PBEsol run on B3PSb2 (space group P3m1) finished: cell volume V = 188.0 Å³, number of formula units Z = 2, volume per atom = 15.67 Å³
r2SCAN run on BaSr2SnC (space group P4/mmm) finished: unit cell volume = 159.1 Å³, number of atoms in the cell = 5, volume per atom = 31.82 Å³
PBEsol run on Ga2AlB2P5 (space group R3m) finished: volume of the unit cell (hexagonal axes) = 498.5 Å³, number of formula units Z = 3
PBEsol run on Cu3Pt (space group R-3m) finished: unit cell volume (hexagonal axes) = 151.0 Å³, number of formula units Z = 3